DFT results

Within r2SCAN, CoMo2P4Ti [P-3m1] is found to have a plasma frequency ωp of 3.68 eV, an RMS Fermi velocity of 3.61 ×10⁵ m/s, a ρ·λ of 14.1 ×10⁻¹⁶ Ω m², a minimum unscreened plasma frequency of 3.56 eV, a Drude plasma energy (maximum over directions) of 3.91 eV and a resistivity–mean free path product along the best axis of 13.9 ×10⁻¹⁶ Ω m².
O3SnTi [P2_1/m] was studied in r2SCAN+rVV10, where its electron mass parallel to the b-axis equals 1.9 mₑ, its me* at 5° from c equals 3.7 mₑ and its me* at 5° from the (100) plane normal equals 22 mₑ.
sodium lanthanum sulfate [P-1] was studied in r2SCAN, where its elastic stiffness constant C44 equals 26.9 GPa, its elastic stiffness constant C55 equals 27.3 GPa, its elastic stiffness constant C66 equals 27.5 GPa, its elastic stiffness constant C14 equals -2.3 GPa, its elastic stiffness constant C15 equals 5.3 GPa and its elastic stiffness constant C16 equals -0.8 GPa.
Sr3SiO [Pnma] was studied in r2SCAN+SOC (remark: The undoped crystal's own electrons and holes change the coefficient by 10 μV/K or more up to 10¹⁸ per cm³ at 600 K and up to 10¹⁹ at 900 K, and the second set's often at heavier doping and lower temperature too. Those values hang on the gap, and on giving electrons and holes the same relaxation time. r2SCAN usually makes a gap too narrow. HSE06 gives these bands a gap of 0.71 eV), where its undoped thermopower at 300 K with ∇T along a equals 133 uV/K, its undoped thermopower at 600 K with ∇T along a equals 54 uV/K, its undoped thermopower at 900 K with ∇T along a equals 16 uV/K, its b-axis Seebeck coefficient αb (undoped, T = 300 K) equals -331 uV/K, its b-axis Seebeck coefficient αb (undoped, T = 600 K) equals -79 uV/K and its b-axis Seebeck coefficient αb (undoped, T = 900 K) equals -43 uV/K.
Within r2SCAN+U, As2CaCoO7 [P2_1/c] is found to have an effective mass of electrons of 0.49 mₑ.
Within PET-OMat-S (machine-learned potential), HfZr4TiN6 [P4mm] is found to have a formation energy of -1.8 eV per atom.
O12Sc4Ti3 [P-1] was studied in r2SCAN, where its B0 equals 188 GPa.
Within r2SCAN, HfNiPdPt [Pmmm] is found to have a magnitude of the Ni quadrupole coupling constant of 11.7 MHz, a frequency of the uppermost Ni NQR line of 5.85 MHz, an electric field gradient Vzz at Pd of -7.45 ×10²¹ V/m², a ηQ(Pd) of 0.63, a magnitude of the Pd quadrupole coupling constant of 119 MHz and a frequency of the uppermost Pd NQR line of 33.4 MHz.
C18H15FN2O2 [P-1] was studied in r2SCAN+rVV10, where its effective hole mass along a direction tilted 5° from the c axis equals 2.7 mₑ, its hole effective mass mh* at 5° from the (100) normal equals 8.1 mₑ and its hole mass 13° off the (010) normal equals 36 mₑ.
Ba2LaO3F [P4/nmm] was studied in r2SCAN, where its calculated band gap equals 2.9 eV.
copper(II) hexafluorotitanate [P-1] was studied in r2SCAN+U, where its formation energy equals -3.0 eV per atom.
SrIn2Se4 [Cccm] was studied in r2SCAN+rVV10, where its calculated band gap equals 2.2 eV.